Simulation summary

compound; space group; case; theory; remark; result
2D heterostructure PtTeS/PtTeSe; -; -; r2SCAN+rVV10; -; "binding energy per unit area 15.6 meV/Å^2; interface spacing 3.20 angstrom; interlayer dipole step 0.201 eV"
SrMg2P2; P-3m1; (11-20) surface, 8.6 Å film; r2SCAN; -; surface ionization energy 4.4 eV
Ca₂ZnMoO₆; #146; -; r2SCAN shifted to the HSE06 gap; -; "long-wavelength refractive index 2.21; electronic dielectric constant 4.89; 589 nm refractive index 2.31; optical birefringence (λ → ∞) 0.037; optical anisotropy Δn (589 nm) 0.039; reciprocal dispersive power 16"
HgCdTe₂; #154; -; HSE06+D3; -; total magnetic moment per atom 0.0 μ_B/atom
Fe₃TiSn₂(PO₄)₆; #146; -; r2SCAN+U; -; "number of electrons in occupied 5p states per Sn atom 0.9; tin 5p band centre (filled states only, valence band top at zero) -4.81 eV; number of electrons in occupied 3p states per P atom 1.0; phosphorus 3p band centre (filled states only, valence band top at zero) -6.09 eV; number of electrons in occupied 2p states per O atom 5.1; oxygen 2p band centre (filled states only, valence band top at zero) -3.92 eV"
InAl₃As₄; #215; -; r2SCAN; -; specific heat c at T = 300 K 0.364 J/(g K)
MnFe₂In; #123; -; HISS; doubtful: it relaxed to a cell whose proportions differ from the given one's by over 8%; volume per atom 16 Å3/atom
PbInPuCl₆; #163; -; r2SCAN+rVV10; -; enthalpy of formation -1.8 eV/atom
AgInGeSe4; I-4; holes; HSE06+SOC; -; "Seebeck coefficient (1e+18 cm⁻³ doping, 900 K) 759 μV/K; Seebeck coefficient (1e+19 cm⁻³ doping, 900 K) 561 μV/K; Seebeck coefficient (1e+20 cm⁻³ doping, 900 K) 367 μV/K; Seebeck coefficient (1e+21 cm⁻³ doping, 900 K) 188 μV/K"
CaZrIrAl; F-43m; -; r2SCAN; -; "D_calc 8.021 g/cc; nearest-neighbor distance averaged over all atoms 2.867 angstrom; cell length a 6.621 angstrom; mean distance d_avg of the 8 nearest atoms from the Ca site 2.867 angstrom"
Ta₂O₅; #55; free holes; r2SCAN+SOC; The holes are so heavy that they may hop rather than move in bands, which the calculation assumes; "Seebeck coefficient (1e+18 cm⁻³ doping, 900 K) 830 μV/K; Seebeck coefficient (1e+19 cm⁻³ doping, 900 K) 632 μV/K; Seebeck coefficient (1e+20 cm⁻³ doping, 900 K) 434 μV/K; Seebeck coefficient (1e+21 cm⁻³ doping, 900 K) 236 μV/K"
Ag₃ZnF₆; #14; -; r2SCAN; without LO-TO splitting; highest phonon wavenumber at q = 0 (without LO–TO splitting) 437 cm^-1
NaCu2AsSe4; I-42m; -; r2SCAN; -; enthalpy of formation -0.4 eV/atom
WMo; #146; -; r2SCAN; -; "phonon contribution to the basal-plane electrical resistivity at 300 K 16.58 μΩ cm; phonon-limited electrical resistivity ρc at 300 K 16.52 μΩ cm; total EPC strength λ 0.303; electron MFP at 300 K 9.033 nm"
Rb4ScNp3S8; R-3m; -; r2SCAN+rVV10; -; "modulus of the Np atomic spin moment with SO coupling 3.49 μ_B; spin contribution to the total magnetic moment with SOC 11.62 μB per formula unit"
Ba₄Ni₅Ti₄O₂₀; #156; -; r2SCAN+U; -; computed electronic band gap 0.3 eV
CdZnSeTe; #160; -; PBEsol; -; computed electronic band gap 0.6 eV
BaCO₃(001)/hexagonal MoTe₂(0001) heterostructure; -; -; r2SCAN+rVV10 with HSE06 band edges; -; "valence band discontinuity ΔEv (positive if higher in BaCO₃) -0.699 eV; conduction band discontinuity ΔEc (positive if higher in BaCO₃) 4.36 eV"
Ca₁₂MgCu₅; #71; -; r2SCAN; -; "distance between nearest copper atoms 2.43 angstrom; Ca–Cu nearest-neighbor distance 2.99 angstrom; Ca–Mg nearest-neighbor distance 3.60 angstrom"
Y₂V₂O₇; #2; at 300 K; r2SCAN+U; -; "phonon thermal conductivity (κph) 6.7 W/m-K; isotopically pure lattice thermal conductivity 6.7 W/m-K; lattice thermal conductivity at a grain size of 100 nm 4.3 W/m-K; phonon thermal diffusivity 3.1 mm²/s; CV/V 2.18 MJ/(m³ K); heat-capacity-weighted anharmonic linewidth (% of frequency) 1.7"
Zr₄TiIn₅; #123; -; r2SCAN; -; "average net Bader charge per Zr atom 0.86 e; average net Bader charge per Ti atom 0.95 e; average net Bader charge per In atom -0.88 e"
Sc₃Ni₈Sb; #160; -; r2SCAN; -; "distance between nearest nickel atoms 2.39 angstrom; Sc–Ni nearest-neighbor distance 2.79 angstrom; Ni–Sb nearest-neighbor distance 2.83 angstrom"
Sc₄Rh₃Ir; #139; -; the Boltzmann equation for a metal (on r2SCAN's electron-phonon coupling, with PBEsol's spin-orbit correction); -; "r2SCAN electron mean free path at 300 K, including any spin-orbit correction 36.2 nm; ρph(300 K) 6.89 μΩ cm; line resistivity at 8 nm linewidth and 300 K (square cross-section, r2SCAN with any spin-orbit coupling correction) 32.7 μΩ cm; Drude relaxation time at 300 K (r2SCAN, with any spin-orbit correction) 55.7 fs; r2SCAN electrical resistivity anisotropy ratio (max/min, including any SOC correction) 1.07; phonon-limited resistivity at 300 K along the most conductive direction (r2SCAN, with any spin-orbit correction) 6.60 μΩ cm"
BaSrLaBiO₆; #2; -; DD-r2SCANH with spin-orbit coupling; -; computed electronic band gap 4.3 eV